{"formula": "RbH5", "sg": "C2/m", "xc": "r²SCAN", "volume of the conventional unit cell [Å³]": 154.1, "number of atoms in the cell": 12, "volume per atom [Å³]": 12.84}
{"formula": "V3CuN", "sg": "Pm-3m", "xc": "rSCAN", "unit cell volume [Å³]": 58.14, "number of formula units Z": 1}